DFT results

Q: What does MACE-MPA-0 (machine-learned potential) give for trigonal RhNiCsCl6 in P-31m?
A: The cell volume V is 549.6 Å³ and the number of formula units Z is 2.

Q: What does LDA give for rhombohedral Ga2SeTe2 in R-3m?
A: The unit cell volume (hexagonal axes) is 351.9 Å³ and the number of formula units Z is 3.

Q: What does r²SCAN give for monoclinic LaSO3Cl in P21/m?
A: The cell volume (12 atoms) is 272.4 Å³ and the volume per atom is 22.70 Å³.

Task: estimate the GGA-PBEsol result for ε1-Cu3Ge.
Answer: volume of the unit cell 97.77 Å³ and number of atoms in the cell 8

Q: What does GGA-PBEsol give for orthorhombic In3Pd3Pt3Sc2Zr in Imm2?
A: The volume of the conventional unit cell (Z = 2) is 414.4 Å³ and the volume per atom is 17.27 Å³.

Task: estimate the GGA-PBE result for orthorhombic AsTaO4 in Cmmm.
Answer: cell volume V (12 atoms) 149.6 Å³

Task: estimate the HISS result for rhombohedral BiZn2SbO6 in R-3.
Answer: unit cell volume (hexagonal axes) 385.8 Å³ and number of atoms in the cell 30

Task: estimate the OFR2 result for Nb6FeRu in Pm-3.
Answer: unit cell volume (Z = 1) 130.4 Å³

Q: What does r²SCAN give for KCdAs in P4/nmm?
A: The cell volume V (6 atoms) is 165.5 Å³ and the volume per atom is 27.58 Å³.

Task: estimate the r2SCAN+rVV10 result for monoclinic SnIn2HgI4 in C2/m.
Answer: conventional cell volume 584.2 Å³, number of formula units Z 2 and volume per atom 36.51 Å³

Task: estimate the WC result for cubic AlMo2 in Fm-3m.
Answer: volume of the conventional unit cell 206.5 Å³ and number of formula units Z 4

Q: What does r²SCAN give for orthorhombic Ir3FeZr8 in C222?
A: The cell volume V is 482.4 Å³ and the number of formula units Z is 2.

Task: estimate the r2SCAN+U result for rhombohedral ZrMnF6 in R-3.
Answer: volume of the conventional unit cell (hexagonal axes, Z = 3) 394.8 Å³

Task: estimate the LDA result for monoclinic MoTeSe in C2/m.
Answer: cell volume (Z = 8) 539.4 Å³

Q: What does TM give for cubic Ca3GeO5 in P-43m?
A: The volume of the conventional unit cell (Z = 1) is 130.1 Å³.

Task: estimate the r²SCAN result for tetragonal Bi4IrK in I4/mcm.
Answer: unit cell volume (24 atoms) 764.9 Å³ and volume per atom 31.87 Å³